First-principles data

| Crystal | Space group | Theory | Remark | Result |
|---|---|---|---|---|
| ZrTi<sub>5</sub>O<sub>6</sub> | #189 | r²SCAN | - | unit cell volume (12 atoms) 127.4 Å³ |
| ordered Si<sub>0.5</sub>Ge<sub>0.5</sub>O<sub>2</sub> | #30 | GGA-PBEsol | - | volume of the conventional unit cell (12 atoms) 101.1 Å³; volume per atom 8.428 Å³ |
| MnAgF₆ | P1̄, no. 2 | r²SCAN+rVV10 | - | conventional cell volume (Z = 1) 97.60 Å³ |
| C<sub>8</sub>H<sub>20</sub>AsLiO<sub>4</sub> | #15 | rVV10 | doubtful: two programs disagree under rVV10 | unit cell volume 1216 Å³; number of atoms in the cell 136 |
| CdP4 | P21/c | GGA-PBE | - | volume of the conventional unit cell 211.1 Å³; number of atoms in the cell 10 |
| SrIn<sub>5</sub>Ga | #123 | r²SCAN | - | conventional cell volume (7 atoms) 189.3 Å³ |
| LiNi<sub>2</sub>Si | #225 | GGA-PBEsol | - | conventional cell volume (16 atoms) 164.7 Å³ |
| Na<sub>3</sub>SbS<sub>2</sub>Se<sub>2</sub> | #42 | r²SCANh | - | unit cell volume (32 atoms) 796.8 Å³ |
| MoNi<sub>2</sub>Si<sub>3</sub> | #160 | r²SCAN | - | unit cell volume (hexagonal axes) 245.1 Å³; number of formula units Z 3 |
| Zr<sub>3</sub>TiSbTe<sub>3</sub> | #187 | r²SCAN | - | unit cell volume 190.2 Å³; number of formula units Z 1 |
| MgSc<sub>2</sub>ZrO | #123 | MS2 | - | conventional cell volume (5 atoms) 89.42 Å³ |
| Sn<sub>2</sub>CSi | #115 | BLYP | - | unit cell volume (4 atoms) 95.14 Å³; volume per atom 23.78 Å³ |
| CeTiGe | #139 | PET-OMat-S (machine-learned potential) | - | unit cell volume (12 atoms) 261.5 Å³ |
| YLuNi<sub>2</sub>In<sub>4</sub> | #38 | r²SCAN | - | unit cell volume 323.4 Å³; number of formula units Z 2 |
| KNOF<sub>2</sub> | #62 | r²SCAN | - | cell volume V 313.8 Å³; number of formula units Z 4; volume per atom 15.69 Å³ |
| NaTlSb2Se4 | C2/m | SevenNet-0 (machine-learned potential) | - | unit cell volume (Z = 2) 452.9 Å³; volume per atom 28.30 Å³ |